Calculated properties

Compound, Symmetry, Method, Result
rutile ZnF₂, -, r²SCAN, volume of the conventional unit cell (6 atoms) 69.18 Å³; volume per atom 11.53 Å³
W₆ZnSiSe₆, "P6̄, hexagonal", GFN1-xTB (tight binding), volume of the conventional unit cell (Z = 1) 278.8 Å³
Cs₂SiF₆, "Fm3̄m, cubic", LDA, volume of the conventional unit cell (Z = 4) 620.1 Å³
Sr₂V₃O₉, "Cc, monoclinic", r²SCAN+U+rVV10, volume of the conventional unit cell 730.2 Å³; number of atoms in the cell 56
In2O3, P21/m, SevenNet-0 (machine-learned potential), volume of the conventional unit cell 251.9 Å³; number of formula units Z 4
LaHgAl3, I4mm, PBE, volume of the conventional unit cell 221.1 Å³; number of formula units Z 2
Pb₂ZnO₂Br₂, "C2/m, monoclinic", BEEF-vdW, volume of the conventional unit cell (14 atoms) 328.1 Å³; volume per atom 23.43 Å³
AgMn₂BiO₄, "P4/nmm, tetragonal", PBE+U, volume of the conventional unit cell (Z = 2) 274.1 Å³
V₂MoFe, "Fm3̄m, cubic", vdW-DF, volume of the conventional unit cell (16 atoms) 216.0 Å³
MgAg6Al2, Immm, r²SCAN, volume of the conventional unit cell (Z = 2) 301.0 Å³
vacancy-ordered double perovskite Rb₂SeBr₆, -, MACE-MPA-0 (machine-learned potential), volume of the conventional unit cell 1293 Å³; number of formula units Z 4; volume per atom 35.91 Å³
AlB4N5, Cm, rev-vdW-DF2, volume of the conventional unit cell (20 atoms) 185.0 Å³
C₂₆H₃₀N₂NiO₄P₂S₄, "P1̄, triclinic", r²SCAN+rVV10, volume of the conventional unit cell 710.7 Å³; number of atoms in the cell 69
RbGdTeS, "Pmmn, orthorhombic", r²SCAN+rVV10, volume of the conventional unit cell 267.8 Å³; number of formula units Z 2
Cr₃WB₄, "Pc, monoclinic", PBEsol, volume of the conventional unit cell 139.8 Å³; number of atoms in the cell 16; volume per atom 8.738 Å³
W₂Tc₅Ge₂, "I4/mmm, tetragonal", PBEsol, volume of the conventional unit cell (Z = 2) 257.0 Å³; volume per atom 14.28 Å³
Ti₂NbS₃Te₃, "P3m1, trigonal", rev-vdW-DF2, volume of the conventional unit cell 200.8 Å³; number of formula units Z 1
NaTa7Nb2C9, P1, r²SCAN, volume of the conventional unit cell 224.6 Å³; number of formula units Z 1
TiSn3SSe7, P3m1, r²SCAN+D3(BJ)-ATM+SOC, volume of the conventional unit cell (Z = 1) 301.1 Å³; volume per atom 25.09 Å³
Y₃Ni₃Sb₄, "I4̄3d, cubic", PBE, volume of the conventional unit cell 854.0 Å³; number of formula units Z 4
Lu2SbBi, R-3m, r²SCAN, "volume of the conventional unit cell (hexagonal axes, Z = 3) 346.7 Å³"
Th3PaSb5, P63/mcm, r²SCAN+rVV10, volume of the conventional unit cell (18 atoms) 504.2 Å³; volume per atom 28.01 Å³
rock-salt ScAs, Fm-3m, PBE, volume of the conventional unit cell 165.4 Å³; number of formula units Z 4
Li₂CdGeSe₄, "I4̄2m, tetragonal", HSEsol, volume of the conventional unit cell 381.0 Å³; number of formula units Z 2
monoclinic CaSi₂O₅, -, BEEF-vdW, volume of the conventional unit cell (32 atoms) 331.5 Å³
rock-salt NbC, "Fm3̄m, cubic", PBEsol, volume of the conventional unit cell 87.71 Å³; number of formula units Z 4
SiSe2, P42/mnm, MACE-MPA-0 (machine-learned potential), volume of the conventional unit cell 141.1 Å³; number of formula units Z 2
Bi₂NiMnO₆, "I4/m, tetragonal", PBE, volume of the conventional unit cell (20 atoms) 232.0 Å³
ZrNb₂WC₄, "C2/m, monoclinic", PBEsol, volume of the conventional unit cell 178.3 Å³; number of formula units Z 2
ZrCrAs, "Pnma, orthorhombic", MACE-MPA-0 (machine-learned potential), volume of the conventional unit cell 194.2 Å³; number of atoms in the cell 12; volume per atom 16.18 Å³
Rh₂ZnAl, "Fm3̄m, cubic", SOGGA11, volume of the conventional unit cell (16 atoms) 219.0 Å³; volume per atom 13.69 Å³
C4H4FN3O, P21/c, HSE06+D3, volume of the conventional unit cell (52 atoms) 489.7 Å³